{"formula": "CaScSb", "sg": "P4/nmm", "xc": "r²SCAN+rVV10", "total magnetic moment [μB per formula unit]": 0.00}
{"formula": "Co₃GaGeMn₃", "sg": "#99", "xc": "DFT-PBEsol", "remark": "another spin order may be lower", "total magnetic moment per formula unit [μB]": 9.42}
{"formula": "Cd₂Co₂In₃Sc₄", "sg": "#10", "xc": "DFT-r2SCAN", "remark": "the magnetic order is undecided", "total spin moment per formula unit [μB]": 0.00}
{"formula": "HfTi2Cr2N5", "sg": "R3m", "xc": "DFT-PBEsol", "remark": "another spin order may be lower", "net magnetic moment [μB per formula unit]": 4.77}